* Zr6Ru5Pd (No. 71): r2SCAN volume 18 Å³/atom
* BaSr2Pd2 (Cmc21): r²SCAN+rVV10 volume 34 Å³/atom
* ScAu2 (No. 139): r2SCAN volume 18 Å³/atom
* PdAu2Sn4 (C2/m): r2SCAN volume 23 Å³/atom